DFT results

tetragonal CuCdF<sub>4</sub> (I4/mcm), element: Cu / r2SCAN+U+V / mean r2SCAN linear-response U 6.55 eV / mean linear-response V (metal–ligand, r2SCAN) 1.53 eV